Calculated properties

Task: estimate the r²SCAN result for SrTiTeO6 (P312).
Answer: gap slope with pressure 18.4 meV/GPa, computed gap slope with log volume -1.70 eV, computed least direct gap slope with log volume -0.94 eV and hydrostatic bulk modulus 92.7 GPa

Task: estimate the HSE06 with r2SCAN's spin-orbit shift result for a ZnPS3/BiOI heterobilayer.
Answer: computed lower sheet's gap 2.01 eV and computed upper sheet's gap 3.43 eV

Task: estimate the r²SCAN result for Ba3N3Ru (No. 176).
Answer: volume 23.3 Å³ per atom

Task: estimate the r²SCAN result for Li3Se4V (No. 121).
Answer: net moment 0.00 μB per atom

Q: What does r²SCAN give for Br2NpO6Pu (No. 12)?
A: The volume is 21.1 Å³ per atom.

Task: estimate the r2SCAN+rVV10 result for ordered In2Se0.5S2.5 (No. 59).
Answer: nearest neighbours (In–S) 2.47 Å and nearest neighbours (In–Se) 2.58 Å

Task: estimate the r2SCAN+U result for Ac2CuCoO6 (C2/m).
Answer: mean electron mass 0.75 electron masses

Q: What does G0W0@r2SCAN give for olivine-type beryllium aluminate (r2SCAN-optimized structure)?
A: The computed least direct gap is 10.03 eV.
When it is measured, the band gap is 9.0 eV (approximate value).

Task: estimate the r²SCAN result for Sc2WB6 (P6/mmm).
Answer: states at Fermi level with spin-orbit coupling 0.11 per eV per atom and cohesive energy with spin-orbit coupling 6.67 eV/atom

Task: estimate the r2SCAN+rVV10 result for LiMgNaSe4Sn (No. 4).
Answer: net moment 0.00 μB per atom

Task: estimate the r²SCAN result for AgBa2O6Sb (No. 87).
Answer: volume 14.6 Å³ per atom

Task: estimate the r2SCAN shifted to the HSE06 gap + spin-orbit coupling result for GePb2SrTe4 (No. 10).
Answer: refractive index at 589 nm (along b) 4.48, refractive index at 589 nm (at 48° from c) 4.32 and refractive index at 589 nm (at 29° from a) 4.78